PBEsol, with no atom moved predicts that LiMnSiO4 [P212121] (element: Li) has a mean voltage for removing all the Li, by plain PBEsol of 3.44 V.